At the MACE-MPA-0+D3(BJ) (machine-learned potential) level, COS (space group R3m, no. 160) shows an elastic constant C44 of 1.93 GPa and a Poisson's ratio (Hill average) of 0.336.